{"formula": "MgZn2WO6", "sg": "R3", "xc": "r²SCAN", "volume of the conventional unit cell (hexagonal axes, 30 atoms) [Å³]": 318.9}
{"formula": "BaFeO₄", "sg": "Pnma, no. 62", "xc": "r²SCAN+U", "volume of the conventional unit cell [Å³]": 364.3, "number of formula units Z": 4}